First-principles data

## Cs₂Rh₂NpS₆ in C2/m, No. 12
r2SCAN+rVV10 results
band centre from the valence band top (filled shells, Np 5f): -0.66 eV
electrons per atom (filled shells, S 3p): 4.5
band centre from the valence band top (filled shells, S 3p): -3.08 eV